* Cu3Nb2O8 (space group No. 2): r²SCAN magnetic moment 0.00 μB/formula unit
* NaCeP2Se6 (space group No. 14): r²SCAN0 magnetic moment 1.0 μB/formula unit
* Rb2TcBr4Cl2 (space group No. 139): r²SCAN+rVV10 magnetic moment 0.00 μB/formula unit
* PtNi6Au (space group No. 123): SOGGA (remark: another spin order may be lower) magnetic moment 4.01 μB/formula unit
* Ca2Bi2(AsO4)(PO4)2Cl (space group No. 1): r²SCAN magnetic moment 0.00 μB/formula unit
* KRhF6 (space group No. 148): TM (remark: other calculations of this phase find no net moment) magnetic moment 2.0 μB/formula unit
* NiMnAl2O6 (space group R3): HSE06 (remark: the magnetic order is undecided) magnetic moment 1.0 μB/formula unit
* PrAl2Si2 (space group P-3m1): PBE (remark: 4f moments left out) magnetic moment 0.00 μB/formula unit
* MnFeN2 (space group No. 115): r²SCAN magnetic moment 0.99 μB/formula unit
* TiCoNiZn (space group No. 216): r²SCAN magnetic moment 0.00 μB/formula unit
* MnSbTe (space group No. 14): BEEF-vdW magnetic moment 1.45 μB/formula unit
* Co2SiO5 (space group No. 36): r²SCAN magnetic moment 0.00 μB/formula unit